crystal & symmetry & method & result \\
\hline
GaAl2B6 & R-3m & r²SCAN-L & unit cell volume (hexagonal axes, 27 atoms) 236.9 Å³ \\
NiCoLa2O6 & R-3 & HSE06 & unit cell volume (hexagonal axes, Z = 3) 340.1 Å³; volume per atom 11.34 Å³ \\
Pd2HfSi & P6_3/mmc & PET-MAD-S 1.6 (machine-learned potential) & volume of the conventional unit cell (8 atoms) 128.9 Å³; volume per atom 16.12 Å³ \\
MnCuS2 & I-42d & r²SCAN & conventional cell volume 303.0 Å³; number of formula units Z 4 \\
Mg3CdS3Te & P3m1 & PET-OMAD-S (machine-learned potential) & conventional cell volume 203.8 Å³; number of formula units Z 1 \\
La2BaO2 & I4/mmm & r²SCAN & volume of the conventional unit cell 347.3 Å³; number of formula units Z 2 \\
CuAuTa & P-6m2 & EAM (force field) & unit cell volume 48.27 Å³; number of formula units Z 1; volume per atom 16.09 Å³ \\
tin ditelluride & P-3m1 & rev-vdW-DF2 & unit-cell volume 97.97 Å³; number of formula units Z 1; volume per atom 32.66 Å³ \\
Ti2Bi2PoS4 & P-6m2 & r²SCAN+D4 & volume of the unit cell 219.4 Å³; number of formula units Z 1 \\
Al3Sr2 & Fdd2 & GGA-PBEsol & unit-cell volume 1082 Å³; number of atoms in the cell 40; volume per atom 27.04 Å³ \\
Ta4FeZn & P4/mmm & MACE-MPA-0 (machine-learned potential) & cell volume (Z = 1) 97.52 Å³ \\
ZrAl2CaO6 & P4/mmm & GGA-PBE & unit cell volume (Z = 1) 100.0 Å³ \\
Cu4ScAs2 & P4_2/mnm & r²SCAN & cell volume (14 atoms) 202.4 Å³; volume per atom 14.46 Å³ \\
SnTi9S16 & P-3m1 & r²SCAN & unit cell volume 520.5 Å³; number of formula units Z 1 \\
Au15Mn2Cs2 & R-3m & r²SCAN & unit-cell volume (hexagonal axes, Z = 3) 1203 Å³ \\
MnP-type ZrTe & Pnma & r²SCAN & unit cell volume (Z = 4) 198.3 Å³ \\
W3PtCaO12 & R-3 & r²SCAN & unit cell volume (hexagonal axes, 102 atoms) 1909 Å³ \\
Al3Ru2W3 & Pmm2 & revTPSS & conventional cell volume 115.4 Å³; number of atoms in the cell 8; volume per atom 14.43 Å³ \\
VCr4Te8 & P-3m1 & r²SCAN+rVV10 & cell volume (13 atoms) 328.6 Å³ \\
ReW5La4O24 & P1 & HSE06 & volume of the unit cell 1043 Å³; number of formula units Z 2 \\
Na2MgGeO4 & Pc & r²SCAN & cell volume (Z = 2) 213.1 Å³ \\
Al2AsSb & C222 & revTPSS & unit cell volume 624.7 Å³; number of formula units Z 6 \\
Ru2Ba2AsP & Imma & GGA-PBEsol & unit cell volume (24 atoms) 647.3 Å³ \\
Pt4Pd4Si3Ge & I4mm & HSE06 & cell volume 363.3 Å³; number of formula units Z 2 \\
Ga2Cu2Sr & P4/nmm & r²SCAN & volume of the unit cell 188.1 Å³; number of formula units Z 2 \\
PaCsAs2 & R-3m & r²SCAN+rVV10 & unit cell volume (hexagonal axes) 393.4 Å³; number of formula units Z 3 \\
Zn2Ba3Ge2 & Immm & r²SCAN & unit cell volume (14 atoms) 433.9 Å³ \\
indium niobate & P2/c & SevenNet-0 (machine-learned potential) & volume of the conventional unit cell (12 atoms) 151.6 Å³ \\
MgSO4 & Cmcm & r²SCAN+rVV10 & conventional cell volume 260.2 Å³; number of atoms in the cell 24 \\
La3SbSe3 & R3c & GGA-PBEsol & cell volume V (hexagonal axes) 1132 Å³; number of formula units Z 6 \\
PbSiN2 & P3m1 & optB88-vdW & unit cell volume (Z = 1) 62.64 Å³ \\
KCoO2 & I-42d & GGA-PBEsol & unit cell volume 226.2 Å³; number of formula units Z 4 \\